First-principles data

At the MS-PBEl level, ordered In$_{0.5}$Al$_{0.5}$P [I-42d] ((001) biaxial strain, ε = -1.5%) shows a mean atomic volume of 22.9 A^3/atom.
According to r²SCAN+rVV10+SOC, Ta$_3$Al (010) [Cmcm] (film 9.5 angstroms in thickness) (remark: doubtful: it includes the strain energy of another functional's geometry) has a surface energy of 3.01 J/m2.
At the DFT (r2SCAN) level, AgScS$_2$ [R3m] shows a formation energy relative to the convex hull of 0.0 meV per atom, a crystal binding energy relative to isolated atoms of 4.63 eV atom⁻¹ and a density of 4.32 g/cc.
According to r²SCAN+rVV10, C$_9$H$_{12}$Cl$_2$N$_4$ [P-1] has a CBM effective mass of 8.30 m0.
At the DFT (r2SCAN) level, RbBaSnNbO$_6$ [P4/nmm] shows a r2SCAN Boltzmann-transport lattice thermal conductivity κ$_l$ along the best-conducting direction at room temperature of 10.67 W m⁻¹ K⁻¹.
According to r²SCAN+rVV10, Fe(BC4N4)2·2H2O [I-42d] has a per-atom electron population of the occupied O(2p) states of 5.1, a normalized first moment of the occupied O 2p projected density of states about the VBM of -6.24 eV, a per-atom electron population of the occupied N(2p) states of 3.5, a normalized first moment of the occupied N 2p projected density of states about the VBM of -5.36 eV, a per-atom electron population of the occupied H(1s) states of 0.4 and a normalized first moment of the occupied H 1s projected density of states about the VBM of -9.50 eV.
According to r²SCAN+rVV10, LaInTe$_2$ [R3m] has a formation energy relative to the convex hull of 148 meV per atom, a crystal binding energy relative to isolated atoms of 4.15 eV atom⁻¹, a density of 5.68 g/cc and a ΔH$_f$ (incl. SOC) of -1.173 eV atom⁻¹.
According to DFT (r2SCAN), Sc$_3$SeS$_3$ [I4$_1$32] has a mean atoms-in-molecules (AIM) charge on Sc of 1.78 e, a mean atoms-in-molecules (AIM) charge on Se of -1.39 e and a mean atoms-in-molecules (AIM) charge on S of -1.32 e.
At the DFT (r2SCAN) level, Mg2HgZn2Se5 [I-4m2] shows a magnetic moment of 0.00 μB per atom.
At the r²SCAN+rVV10 with HSE06 band edges level, CdTe(110) on a PtO$_2$(110) substrate shows a valence-band edge of CdTe above that of PtO$_2$ of 0.83 eV and a conduction-band edge of CdTe above that of PtO$_2$ of 0.01 eV.
At the r²SCAN+rVV10 level, SrCa$_2$BiN [P4/mmm] (300 K) shows a phonon frequency at 50% of cumulative κ$_{lat}$ (grain size 100 nm) of 100 cm-1 and a phonon frequency at 90% of cumulative κ$_{lat}$ (grain size 100 nm) of 293 cm-1.
At the DFT (r2SCAN) level, CaLa$_2$S$_2$F$_4$ [I4/mmm] shows a shear modulus of elasticity of 47.8 GPa, a Young's modulus of 123 GPa, a Poisson's ratio of 0.28, a density of 4.90 g/cc, a bulk modulus −V(∂P/∂V) of 94.8 GPa and a universal anisotropy factor A$_U$ of 0.10.